Formula & Symmetry & System & Theory & Remark & Result \\
\hline
YZrGe₂ & P2₁/m & - & r2SCAN & - & average energy of a set of vacancies 1.94 eV \\
(10-11)-oriented SrAg₄Au surface & P-6m2 & - & r2SCAN & - & surface formation energy 0.88 J m⁻² \\
Rb₂AlHF₄ & P4/mmm & - & r2SCAN & - & electron mass m* in the basal (ab) plane 0.98 m_0; electron effective mass along the c axis 1.9 m_0 \\
non-crystalline 44.2Al₂O₃–29.5ZnO–10.9Na₂O–15.5SiO₂ (mol%) & - & - & r2SCAN+rVV10 & a learned potential made the glass & dens. 3.31 g/cm³ \\
(110)-oriented MnAl₁₀ surface & Fd-3m & outermost layer 5 Al, subsurface 2 Al and, on the other side, outermost layer MnAl₅, subsurface 5 Al & r2SCAN & - & surface energy γ̄ (mean of top and bottom surfaces) 1.07 J m⁻²; mean tensile surface stress averaged over in-plane directions 1.5 N/m \\
SrAs₂O₆ & P6₃/mcm & temp. 300 K & r2SCAN & - & intragrain lattice thermal conductivity along a for a grain size of 100 nm 12 W/mK; phonon thermal conductivity in the b direction inside one 100 nm grain 12 W/mK; intragranular κ_lat along the c axis (grain size 100 nm) 4.6 W/mK \\
Sr₂CrUO₆ & P2₁/c & - & r2SCAN+U & - & enthalpy of formation -3.22 eV/atom \\
RbNaPaS₃ & P2₁/m & - & HSE06 & - & calculated electronic band gap 1.90 eV \\